{"compound": "melt-quenched amorphous Si0.74Y0.26OxNy (N/(N+O) = 0.58)", "method": "r²SCAN", "remark": "a learned potential made the glass", "static relative permittivity": 10.407}
{"compound": "melt-quenched amorphous Hf0.76Al0.19Nb0.05O1.93", "method": "r²SCAN", "remark": "a learned potential made the glass", "static relative permittivity": 18.220}